Computed values

According to DFT (r2SCAN), V2Re2C3 in C2/m, #12 has a cell volume V of 142.3 Å³, a number of formula units Z of 2 and a volume per atom of 10.16 Å³.
At the DFT (r2SCAN) level, ScSi3 in Pmma, #51 shows a cell volume of 1528 Å³ and a number of formula units Z of 20.
According to r2SCAN+SOC, CuC6 in P6/mmm, #191 (remark: doubtful: it relaxed to a cell whose proportions differ from the given one's by over 8%) has a unit-cell volume (7 atoms) of 65.79 Å³.
At the r2SCAN+rVV10 level, Ba2Cd2I in P6_3/mmc, #194 shows a volume of the conventional unit cell of 391.2 Å³, a number of formula units Z of 2 and a volume per atom of 39.12 Å³.
According to MACE-MPA-0 (machine-learned potential), Mg4PdZn2 in R-3m, #166 has a volume of the conventional unit cell (hexagonal axes) of 395.0 Å³ and a number of atoms in the cell of 21.
According to DFT-PBEsol, In2AlGaO6 in R3, #146 has a cell volume V (hexagonal axes, 30 atoms) of 319.4 Å³.
At the DFT (r2SCAN) level, WNiP in P-62m, #189 shows a unit cell volume (9 atoms) of 109.4 Å³.
At the AM05 level, LiFeBr4 in I-4, #82 shows a volume of the conventional unit cell of 444.2 Å³, a number of atoms in the cell of 12 and a volume per atom of 37.01 Å³.
At the PET-MAD-S 1.6 (machine-learned potential) level, HfRu2P2 in I4/mmm shows a volume of the conventional unit cell (Z = 2) of 144.0 Å³ and a volume per atom of 14.40 Å³.
At the DFT (r2SCAN) level, Cs12Pb11GaBr24Cl12 in P1, #1 shows a volume of the conventional unit cell (Z = 1) of 2240 Å³.
According to DFT (LDA), CsPbSnBr5 in Fmmm, #69 has a conventional cell volume (64 atoms) of 1982 Å³ and a volume per atom of 30.97 Å³.
According to DFT-PBEsol, Ag4Al7 in C2/m, #12 has a unit-cell volume of 356.6 Å³ and a number of formula units Z of 2.
According to DFT (r2SCAN), Mo3P in Pm-3n, #223 has a unit cell volume of 114.1 Å³, a number of atoms in the cell of 8 and a volume per atom of 14.26 Å³.
According to MACE-MPA-0 (machine-learned potential), Ni5Cu4Sn2Sb in P3m1, #156 has a cell volume (Z = 1) of 163.6 Å³.
According to PET-OMat-S (machine-learned potential), ScHfAu2 in Fm-3m, #225 has a unit-cell volume (Z = 4) of 315.1 Å³.
According to DFT (LDA), Y2SeSCl2 in Pmm2, #25 has a unit cell volume of 153.1 Å³, a number of atoms in the cell of 6 and a volume per atom of 25.52 Å³.
At the DFT (r2SCAN) level, NiZr4N5 in I4/m, #87 shows a unit cell volume of 233.2 Å³ and a number of formula units Z of 2.
At the DFT (r2SCAN) level, GaBF4 in I-42m, #121 shows a volume of the conventional unit cell (Z = 2) of 184.0 Å³.
At the DFT-PBEsol level, ZrV2Mn in Immm, #71 shows a cell volume V of 114.3 Å³ and a number of formula units Z of 2.
At the DFT (r2SCAN) level, NaMg3InS5 in C2/m, #12 shows a cell volume of 752.0 Å³, a number of formula units Z of 4 and a volume per atom of 18.80 Å³.
At the EAM (force field) level, Fe2Co3Pt3 in P4mm, #99 shows a unit cell volume of 99.04 Å³ and a number of formula units Z of 1.
According to DFT-PBEsol, Cd4HgS4Se in Cm has a unit-cell volume (20 atoms) of 509.4 Å³.
At the DFT (r2SCAN) level, CoPt6Cu5 in Immm, #71 shows a unit cell volume of 324.0 Å³ and a number of formula units Z of 2.
According to DFT-PBEsol, TiNb2Mo in F-43m, #216 has a volume of the unit cell of 262.7 Å³ and a number of formula units Z of 4.